Simulation summary

Ca2InNi2 in Immm, No. 71 was studied in DFT (r2SCAN), where its colour CIELAB (L*) equals 79, its colour CIELAB (a*) equals 5, its colour CIELAB (b*) equals 1 and its colour CIELAB (C*) equals 5. Within DFT (r2SCAN), RuSc3Zn8 in R3m, No. 160 is found to have a colour CIELAB (L*) of 77, a colour CIELAB (a*) of 1, a colour CIELAB (b*) of 3 and a colour CIELAB (C*) of 3. CaIrMg4 in Pmma, No. 51 was studied in DFT (r2SCAN), where its colour CIELAB (L*) equals 81, its colour CIELAB (a*) equals 5, its colour CIELAB (b*) equals 6 and its colour CIELAB (C*) equals 8. BiCMgSc2 in P4/mmm, No. 123 was studied in DFT (r2SCAN), where its colour CIELAB (L*) equals 71, its colour CIELAB (a*) equals -1, its colour CIELAB (b*) equals -3 and its colour CIELAB (C*) equals 3. La2Ag6Al9 in P6/mmm was studied in DFT (r2SCAN), where its colour CIELAB (L*) equals 82, its colour CIELAB (a*) equals 1, its colour CIELAB (b*) equals 4 and its colour CIELAB (C*) equals 4. Within r2SCAN+rVV10, As4BiSn3 in Cmmm, No. 65 is found to have a colour CIELAB (L*) of 91, a colour CIELAB (a*) of 0.00, a colour CIELAB (b*) of -2 and a colour CIELAB (C*) of 2. Within DFT (r2SCAN), Ga3Ni5 in Pbam, No. 55 is found to have a colour CIELAB (L*) of 81, a colour CIELAB (a*) of 1, a colour CIELAB (b*) of 11 and a colour CIELAB (C*) of 11. TeZr in P4/nmm, No. 129 was studied in r2SCAN+rVV10, where its colour CIELAB (L*) equals 71, its colour CIELAB (a*) equals -4, its colour CIELAB (b*) equals 7 and its colour CIELAB (C*) equals 8. Within DFT (r2SCAN), CuMg6Pt5 in P2/m, No. 10 is found to have a colour CIELAB (L*) of 84, a colour CIELAB (a*) of 2, a colour CIELAB (b*) of 1 and a colour CIELAB (C*) of 2. CuFeRh in P4/nmm, No. 129 was studied in DFT (r2SCAN), where its colour CIELAB (L*) equals 83, its colour CIELAB (a*) equals 2, its colour CIELAB (b*) equals 3 and its colour CIELAB (C*) equals 4. Sc3TiNi8 in R3m was studied in DFT (r2SCAN), where its colour CIELAB (L*) equals 84, its colour CIELAB (a*) equals 2, its colour CIELAB (b*) equals 9 and its colour CIELAB (C*) equals 9. FeRuRh2 in P4/mmm was studied in DFT (r2SCAN), where its colour CIELAB (L*) equals 89, its colour CIELAB (a*) equals 0.00, its colour CIELAB (b*) equals 1 and its colour CIELAB (C*) equals 1. Within DFT (r2SCAN), B2CaPt5 in Immm, No. 71 is found to have a colour CIELAB (L*) of 81, a colour CIELAB (a*) of 1, a colour CIELAB (b*) of 2 and a colour CIELAB (C*) of 2. Ag8Au3 in C2/m, No. 12 was studied in DFT (r2SCAN), where its colour CIELAB (L*) equals 97, its colour CIELAB (a*) equals -7, its colour CIELAB (b*) equals 16 and its colour CIELAB (C*) equals 18. Within DFT (r2SCAN), Ba2Pt3Zn in Pmm2, No. 25 is found to have a colour CIELAB (L*) of 72, a colour CIELAB (a*) of 0.00, a colour CIELAB (b*) of -2 and a colour CIELAB (C*) of 2. Au2Hf3In3 in P-62m, No. 189 was studied in DFT (r2SCAN), where its colour CIELAB (L*) equals 77, its colour CIELAB (a*) equals 6, its colour CIELAB (b*) equals 1 and its colour CIELAB (C*) equals 6.